1. orthorhombic AuNaSe in Cmme, #67: WC (remark: doubtful: it includes the strain energy of another functional's geometry) formation energy -0.56 eV/atom
2. K2Na2PoSe in P4/nmm: PET-MAD-S 1.6+D3(BJ) (machine-learned potential) formation energy -1.22 eV/atom
3. triclinic V2Cs2TeSSe4 in P1, #1: PET-MAD-S 1.6 (machine-learned potential) formation energy -0.99 eV/atom
4. HfRhPtMg in I-4m2: r²SCAN formation energy -0.97 eV/atom
5. rutile TaO2: RPA@r2SCAN formation energy -2.71 eV/atom
6. trigonal MgEu2H6 in P-3m1, #164: r²SCAN formation energy -0.55 eV/atom
7. CoAl5 in I4/mcm: r²SCAN formation energy -0.23 eV/atom
8. hexagonal Zn3FrF9 in P6/mmm, #191: r²SCAN formation energy -2.29 eV/atom
9. monoclinic Au6AgBa2 in C2/m, #12: r²SCAN formation energy -0.56 eV/atom
10. LaFe2C2 in I4/mmm: HSE06 formation energy 0.32 eV/atom
11. Zr3Ni2Pt2As4 in Pm: r²SCAN formation energy -0.90 eV/atom
12. tetragonal Rh5HfMg2B2 in P4/mbm, #127: r²SCAN formation energy -0.67 eV/atom
13. monoclinic Tb2PrNa3Te6 in C2/m, #12: r2SCAN+rVV10 formation energy -1.57 eV/atom
14. orthorhombic Sr2As2S5 in Pca21, #29: r2SCAN+rVV10 formation energy -1.24 eV/atom
15. monoclinic ZrAsF in C2, #5: r2SCAN+rVV10 formation energy -2.21 eV/atom
16. triclinic C15H14F2N2Si in P-1, #2: r2SCAN+rVV10 formation energy -0.21 eV/atom
17. Na2MoBr6 in R-3: TM (remark: doubtful: it includes the strain energy of another functional's geometry) formation energy -1.18 eV/atom
18. Ba2CuZn in Amm2: r²SCAN formation energy -0.07 eV/atom
19. CuAu-ordered GaInP2 in P-4m2, #115: r²SCAN formation energy -0.42 eV/atom
20. monoclinic VCrLi2S4 in C2/m, #12: r²SCAN formation energy -1.33 eV/atom
21. cubic AlInPd2 in Fm-3m, #225: r²SCAN formation energy -0.67 eV/atom
22. orthorhombic BeSr2Ba2O5 in Cmcm, #63: r²SCAN formation energy -2.84 eV/atom
23. cubic Zn4PdSr in F-43m, #216: SevenNet-0 (machine-learned potential) formation energy -0.27 eV/atom
24. monoclinic Au2La6S in P21/c, #14: r²SCAN formation energy -0.91 eV/atom